Computed values

* BiSb3Ge2O10 (space group P1, No. 1): MACE-MPA-0+D3(BJ) (machine-learned potential) unit cell volume (Z = 1) 237.3 Å³
* ordered K1.5Na0.5TeO4 (space group P-3m1, No. 164): GGA-PBEsol unit cell volume 245.0 Å³, number of atoms in the cell 14
* AgNiF3 (silver nickel fluoride) (space group C2/m, No. 12): r²SCAN+U unit cell volume 254.6 Å³, number of atoms in the cell 20
* TaZr2MoP4 (space group Pmm2): GGA-PBEsol unit cell volume 131.4 Å³, number of formula units Z 1